Simulation summary

compound & space group & system & theory & result \\
\hline
Te3SeO8 & P-1 & neutral Se vacancy, Se-rich & r2SCAN+rVV10 & unrelaxed E$_{form}$ 8.46 eV; change in total magnetic moment 2 μ_B \\
IrSi$_{3}$P$_{3}$ & P1 & - & DFT (r2SCAN) & first-order pressure coefficient of the electronic gap -3.1 meV/GPa; computed dE_g/d ln V 0.46 eV; computed a$_{V}$ (lowest direct gap) -1.08 eV; B 145 GPa \\